With r²SCAN, we obtain for tetragonal VPd12Au3 [No. 123] a convex hull distance ΔE_hull of 12 meV/atom, an E_coh of 4.14 eV/atom, a Fermi-level density of states of 1.16 per eV per atom, a γ_band of 43.7 mJ/(mol K²), a density ρ of 13.04 g cm⁻³ and a ΔHf (incl. SOC) of -0.131 eV/atom.

In experiments on Pd2Si (P-62m), the melting point is 1400 °C, or 1673 K (approximate). Calculations on Pd2Si [P-62m] with PET-MAD, by thermodynamic integration yield a m.p. (universal ML force field) of 1492 K, a uMLIP-predicted latent heat of melting of 54.0 kJ/mol and a ΔV_fus/V from a universal MLIP of 5.5 %.

With r2SCAN+U, we obtain for rhombohedral BiNiO3 [No. 146] a convex hull distance ΔE_hull of 75 meV/atom, a Fermi-level density of states of 0.15 per eV per atom, a γ_band of 1.80 mJ/(mol K²), a density ρ of 9.05 g cm⁻³ and a ΔHf (incl. SOC) of -1.043 eV/atom.

Calculations on HfTi3Ga2 [Pmc21] with r²SCAN yield a convex hull distance ΔE_hull of 67 meV/atom, an E_coh of 4.76 eV/atom, a Fermi-level density of states of 0.61 per eV per atom, a γ_band of 8.64 mJ/(mol K²), a density ρ of 7.28 g cm⁻³ and a ΔHf (incl. SOC) of -0.413 eV/atom.

With r²SCAN, we obtain for cubic VCrIrSi [No. 216] a convex hull distance ΔE_hull of 126 meV/atom, an E_coh of 5.46 eV/atom, a Fermi-level density of states of 0.27 per eV per atom, a γ_band of 2.52 mJ/(mol K²), a density ρ of 10.78 g cm⁻³ and a ΔHf (incl. SOC) of -0.472 eV/atom.

Calculations on rhombohedral CaAuAl4Ge2 [No. 166] with r²SCAN yield a convex hull distance ΔE_hull of 0.0 meV/atom, an E_coh of 3.94 eV/atom, a Fermi-level density of states of 0.15 per eV per atom, a γ_band of 2.88 mJ/(mol K²), a density ρ of 5.02 g cm⁻³ and a ΔHf (incl. SOC) of -0.503 eV/atom.

With r²SCAN, we obtain for orthorhombic Y3RuO7 [No. 38] an isochoric heat capacity CV at T = 50 K of 32 J/(mol K), an isochoric heat capacity CV at T = 100 K of 89 J/(mol K), an isochoric heat capacity CV at T = 200 K of 174 J/(mol K), an isochoric heat capacity CV at T = 298 K of 216 J/(mol K), an isochoric heat capacity CV at T = 600 K of 256 J/(mol K) and an isochoric heat capacity CV at T = 1000 K of 267 J/(mol K).

Calculations on TaFeGa [Imma] with r²SCAN yield a convex hull distance ΔE_hull of 4 meV/atom, an E_coh of 5.41 eV/atom, a Fermi-level density of states of 0.44 per eV per atom, a γ_band of 3.12 mJ/(mol K²), a density ρ of 11.95 g cm⁻³ and a ΔHf (incl. SOC) of -0.257 eV/atom.

Calculations on tetragonal Hf2MnRh [No. 123] with r²SCAN yield a convex hull distance ΔE_hull of 59 meV/atom, an E_coh of 5.84 eV/atom, a Fermi-level density of states of 0.31 per eV per atom, a γ_band of 2.96 mJ/(mol K²), a density ρ of 13.06 g cm⁻³ and a ΔHf (incl. SOC) of -0.499 eV/atom.

Calculations on amorphous SiN0.136 (2.424 g/cc) with r2SCAN+rVV10 (remark: a learned potential made the glass) yield a vibrational entropy at 300 K of 2.25 k_B per atom and a zero-point energy (ZPE) of 67.3 meV/atom.

Calculations on Hf3VRh2 [P4/mmm] with r²SCAN yield a convex hull distance ΔE_hull of 14 meV/atom, an E_coh of 6.41 eV/atom, a Fermi-level density of states of 0.68 per eV per atom, a γ_band of 9.60 mJ/(mol K²), a density ρ of 12.52 g cm⁻³ and a ΔHf (incl. SOC) of -0.648 eV/atom.

With r²SCAN, we obtain for orthorhombic Y2Mg3Cu9 [No. 21] a convex hull distance ΔE_hull of 67 meV/atom, an E_coh of 3.60 eV/atom, a Fermi-level density of states of 0.47 per eV per atom, a γ_band of 15.5 mJ/(mol K²) and a density ρ of 6.26 g cm⁻³.